First-principles data

1. Au2Ga3Sc3 (Cmcm, #63): DFT-r2SCAN permittivity at 633 nm (ε1) -0.98, permittivity at 633 nm (ε2) 16
2. Ge3NTi5 (P6_3/mcm, #193): DFT-r2SCAN permittivity at 633 nm (ε1) 4.6, permittivity at 633 nm (ε2) 19